| formula | symmetry | system | method | remark | result |
|---|---|---|---|---|---|
| V9S8 | P1 | at 300 K | r2SCAN | - | third-order force as a percentage of the second-order force for classical thermal displacements 17; percent of heat-carrying phonon scattering due to four-phonon processes 2; percentage contribution of tunneling to thermal conductivity 2 |
| NiGeP3 | Cc | - | r2SCAN | - | average Ni Bader charge 0.08 e; average Ge Bader charge 0.43 e; average P Bader charge -0.17 e |
| Zn2SnSiAs4 | I-4 | Al substituting for Sn (Al_Sn) | HSE06 | - | (0/−) charge transition level above the VBM 0.02 eV; (0/−) charge transition level below the CBM 1.34 eV |
| Zr3WN4 | Pmm2 | - | rVV10 | doubtful: it includes the strain energy of another functional's geometry | E_form -1.32 eV/atom |